Computed values

Sn₂SSeTe₂ (space group #6) by optB88-vdW => volume of the conventional unit cell 177.2 Å³, number of formula units Z 1
Ge₅P₁₂S₅ (space group #6) by r2SCAN+rVV10 => volume of the conventional unit cell (Z = 2) 938.5 Å³
AlAgSe₂ (space group #31) by PET-MAD-S 1.6 (machine-learned potential) => volume of the conventional unit cell (8 atoms) 199.5 Å³
corundum-type Ti₂O₃ by r2SCAN+rVV10 => volume of the conventional unit cell (hexagonal axes, Z = 6) 307.4 Å³
BaBiSbO6 (space group P312) by DFT (PBEsol) => volume of the conventional unit cell 148.8 Å³, number of formula units Z 1, volume per atom 16.54 Å³
MgPb5Se3Te3 (space group P3m1) by optB86b-vdW => volume of the conventional unit cell 464.3 Å³, number of atoms in the cell 12
Li2TaNbO6 (space group C2/c) by DFT (PBE) => volume of the conventional unit cell 501.2 Å³, number of atoms in the cell 40
Sn₄TeS₃ (space group #6) by r2SCAN+rVV10 => volume of the conventional unit cell 214.2 Å³, number of atoms in the cell 8
anatase TiO₂ by DFT (PBEsol) => volume of the conventional unit cell (12 atoms) 136.2 Å³, volume per atom 11.35 Å³
2H-WTe₂ by BEEF-vdW => volume of the conventional unit cell 161.9 Å³, number of atoms in the cell 6
Ga₂Ba₅Se₈ (space group #64) by r2SCAN+rVV10 => volume of the conventional unit cell (120 atoms) 3584 Å³
In₂Zn₂Sc₃Lu (space group #107) by DFT (PBEsol) => volume of the conventional unit cell (Z = 2) 324.7 Å³
Al₂CuPN₄ (space group #111) by r2SCANh => volume of the conventional unit cell 78.72 Å³, number of formula units Z 1
LaAlO3 (space group P-1) by DFT (r2SCAN) => volume of the conventional unit cell 287.0 Å³, number of formula units Z 4
epsilon-GaTe (space group P-6m2) by DFT (LDA) => volume of the conventional unit cell (Z = 4) 229.4 Å³
SnPb₂S₃ (space group #71) by DFT (PBEsol) => volume of the conventional unit cell 300.6 Å³, number of atoms in the cell 12
WNa₃KO₅ (space group #12) by DFT (r2SCAN) => volume of the conventional unit cell (Z = 4) 584.8 Å³, volume per atom 14.62 Å³
MgHgSe₂ (space group #156) by PET-OMat-S (machine-learned potential) => volume of the conventional unit cell (4 atoms) 115.3 Å³, volume per atom 28.83 Å³
AuAgO2 (space group R-3m) by SevenNet-l3i5 (machine-learned potential) => volume of the conventional unit cell (hexagonal axes, Z = 3) 186.5 Å³
spinel CdAl2S4 (space group Fd-3m) by SevenNet-0+D3(BJ) (machine-learned potential) => volume of the conventional unit cell 1082 Å³, number of formula units Z 8
ScMgAu2 (space group P4/mmm) by r2SCAN+SOC => volume of the conventional unit cell (4 atoms) 73.56 Å³
CuAuPd₃ (space group #15) by EAM (force field) => volume of the conventional unit cell (20 atoms) 293.3 Å³
Au₃Nb₂ (space group #139) by DFT (r2SCAN) => volume of the conventional unit cell (10 atoms) 174.3 Å³
β-MnB by RPBE => volume of the conventional unit cell 68.16 Å³, number of atoms in the cell 8